DFT results

* NbVW2Ti4C8 (C2/m): MACE-MPA-0 (machine-learned potential) conventional cell volume 325.8 Å³, number of atoms in the cell 32
* InGeS3 (P-31m): HSE06+D3(BJ) conventional cell volume 213.9 Å³, number of formula units Z 2, volume per atom 21.39 Å³
* K2AgVSe4 (Fddd): r²SCAN+rVV10 conventional cell volume 1833 Å³, number of atoms in the cell 64
* AlTi4N3 (P-6m2): r2SCAN conventional cell volume 90.96 Å³, number of formula units Z 1
* LaCuAu2 (Cmcm): PBEsol conventional cell volume 331.1 Å³, number of atoms in the cell 16
* Ti4TaGe5 (P4/mmm): r2SCAN conventional cell volume (Z = 1) 158.9 Å³
* BaGa2I6 (R3): HSE06+D3 conventional cell volume (hexagonal axes, Z = 3) 1113 Å³, volume per atom 41.22 Å³
* Ni10In2Pb3Sn4Ge10 (Amm2): PBEsol conventional cell volume (Z = 2) 1043 Å³, volume per atom 17.98 Å³